{"formula": "IrSi₂", "sg": "Fm3̄m, No. 225", "xc": "r2SCAN", "E_hull (compound itself excluded from the hull) [meV atom⁻¹]": 58, "electronic DOS g(EF) [per eV per atom]": 0.31}